First-principles data

zinc-blende indium(III) phosphide (space group F-43m)
functional: GFN1-xTB (tight binding)
volume of the conventional unit cell (Z = 4): 213.3 Å³
volume per atom: 26.66 Å³

TcO2 (technetium(IV) oxide) (space group I4_1/amd)
functional: optB86b-vdW
volume of the conventional unit cell (Z = 4): 148.5 Å³

TlCeP2S7 (space group P2_1/c)
functional: r2SCAN+rVV10
volume of the conventional unit cell (44 atoms): 1073 Å³

InNbO4 (indium orthoniobate) (space group Cmcm)
functional: r²SCAN
volume of the conventional unit cell (Z = 4): 354.5 Å³

Sr3Ir (space group P6_322)
functional: PBEsol
volume of the conventional unit cell (8 atoms): 309.0 Å³

Al2PO5 (space group P-1)
functional: PBEsol
volume of the conventional unit cell (16 atoms): 156.3 Å³

Hf6Pb3C4 (space group P-6m2)
functional: r²SCAN
volume of the conventional unit cell: 229.4 Å³
number of formula units Z: 1
volume per atom: 17.65 Å³

RuSe2 (ruthenium diselenide) (space group Pa-3)
functional: HSEsol
volume of the conventional unit cell (12 atoms): 203.8 Å³